[rev-vdW-DF2] Mo3TiSe5Te3 (Cm, monoclinic): volume per atom = 22.6 Å^3/atom